First-principles data

Q: What does DFT (r2SCAN) give for Ti2Ag5B2 (Pmmn, #59)?
A: The atomic volume is 14 Å³ per atom.

Q: What does Boltzmann equation in r2SCAN give for Y4Mg3In14Sn3N24 (P3, #143)?
A: The wave-like tunneling fraction of the lattice thermal conductivity at 300 K from the Boltzmann transport equation with r2SCAN is 6.00 % and the mean ratio of phonon line width to phonon frequency at 300 K (DFT-BTE, r2SCAN) is 1.10 %.

Q: What does r2SCAN+D4 give for a SbTeBr(001) slab (Pnma, #62)?
A: The surface formation energy is 0.2 J/m^2.

Task: estimate the hybrid DFT (HSE06) result for tetragonal CsN3 (I4/mcm).
Answer: computed band-gap energy 5.5 eV

Q: What does DFT (r2SCAN) give for Ta2Cr2C3 (R-3m, #166) (non-spin-polarized)?
A: The crystallographic density D_x is 11.11 g/cc, the E_coh per atom is 6.82 eV per atom and the DOS at E_F is 0.481 per eV per atom.

Task: estimate the HISS result for Fe2MnB2 (P4/mbm).
Answer: computed band-gap energy 0.0 eV

Task: estimate the DFT (r2SCAN) result for BaZnInSn2 (I-4m2, #119).
Answer: reflectivity at 450 nm 62 %, reflectivity at 550 nm 63 %, reflectivity at 633 nm 62 % and reflectivity at 650 nm 61 %

Q: What does r2SCAN+rVV10 with HSE06 band edges give for the V(Ga) defect in AgCuInGaTe4 (I-4, #82) (at the allowed chemical potentials that minimize its formation energy) (remark: further charges may be stable)?
A: The defect formation energy E^f for a mid-gap Fermi level is 1.31 eV.

Q: What does hybrid DFT (HSE06) give for TaCu3Po4 (P-43m, #215)?
A: The computed band-gap energy is 1.4 eV.

Task: estimate the r2SCAN+rVV10 result for P63/mmc C(0001) on I41/amd TiO2(101), fit 2.
Answer: minimum interfacial distance 2.85 Å and interface dipole potential -0.939 eV

Q: What does r2SCAN+rVV10 give for C20H20Cl2N2O4 (P-1)?
A: The C44 is 6.8 GPa, the C55 is 12.0 GPa, the C66 is 3.6 GPa, the C14 is 1.8 GPa, the C15 is -1.3 GPa and the C16 is 3.0 GPa.

Task: estimate the DFT-PBEsol result for a Ca2Pd(10-10) slab (P-62m, #189) (13.6 Å slab).
Answer: mean density of states in a window of roughly ±0.2 eV centred on E_F 0.461 states/eV per atom

Task: estimate the DFT (r2SCAN) result for SrIr2Sn2 (I4/mmm).
Answer: shortest Ir–Sn bond length 2.61 Å and shortest Sr–Sn bond length 3.47 Å

Q: What does hybrid DFT (HSE06) give for C10H12Cu2N10O2 (P21/c, #14)?
A: The computed smallest direct gap is 4.02 eV.

Task: estimate the DFT (r2SCAN) result for ZrRhSi3 (Cmmm, #65).
Answer: orbital-resolved DOS at E_F for Zr 4d (eV⁻¹ per Zr atom) 0.65, orbital-resolved DOS at E_F for Rh 4d (eV⁻¹ per Rh atom) 0.24 and orbital-resolved DOS at E_F for Si 3p (eV⁻¹ per Si atom) 0.14

Task: estimate the DFT (r2SCAN) result for CrMn5Co6 (Immm, #71).
Answer: chromium 3d occupation number per atom 5.1, occupied Cr 3d band center relative to the Fermi level -3.08 eV, manganese 3d occupation number per atom 5.8, occupied Mn 3d band center relative to the Fermi level -2.18 eV, cobalt 3d occupation number per atom 7.8 and occupied Co 3d band center relative to the Fermi level -2.14 eV

Q: What does PET-OMAD-S (machine-learned potential) give for Mg3In2Si3 (Immm)?
A: The atomic volume is 19 Å³ per atom.

Q: What does r2SCAN+rVV10 give for P63/mmc Ti3Al(0001) on R-3 CrI3(0001) (remark: this method failed a lab check: work of separation)?
A: The work of separation W_sep is 1.71 J/m^2.

Task: estimate the HSE06+D3(BJ) result for C4O6 (P21/c, #14).
Answer: computed lowest direct bandgap 5.050 eV

Task: estimate the r2SCAN+rVV10 result for YNiAl5 (P4/mmm).
Answer: formation energy -0.5 eV per atom

Q: What does HSE06 with spin–orbit coupling give for hole-type charge carriers in chalcopyrite Ga2SbAs?
A: The Seebeck coefficient at 600 K and a carrier concentration of 1e+18 cm⁻³ is 514 uV/K, the Seebeck coefficient at 600 K and a carrier concentration of 1e+19 cm⁻³ is 319 uV/K, the Seebeck coefficient at 600 K and a carrier concentration of 1e+20 cm⁻³ is 151 uV/K and the Seebeck coefficient at 600 K and a carrier concentration of 1e+21 cm⁻³ is 58 uV/K.

Task: estimate the DFT (r2SCAN) result for Ba2PtIn6 (P-3m1).
Answer: interband part of Im ε(ω) at a photon energy of 3 eV 10 and interband part of Im ε(ω) at a photon energy of 5 eV 4.8

Q: What does PET-OMat-S (machine-learned potential) give for the Te(Zn) (q = 0) defect (site 6 of 7) in CdZn7SeTe7 (P1, #1) (32-atom supercell, elemental reference states)?
A: The formation energy is 2.6 eV.

Q: What does r2SCAN+rVV10 give for AgC4NH3I (P-1)?
A: The formation energy is 0.0 eV per atom.